With GW (G₀W₀@r2SCAN), we obtain for NiNF (P-3m1, trigonal) an energy separation between the spin-up and spin-down valence band maxima of 0.14 eV, a Z factor at the valence band edge of 0.66 and a quasiparticle weight at the conduction band minimum of 0.71.